PET-OMat-S (machine-learned potential) gives LaOsSi3 (I4mm, no. 107) a lowest zone-centre optic mode frequency (negative when imaginary) of 111.8 1/cm.
r²SCAN+rVV10 gives In2NpI4Br2 (C2/m, no. 12) an average volume per atom of 40 A^3/atom.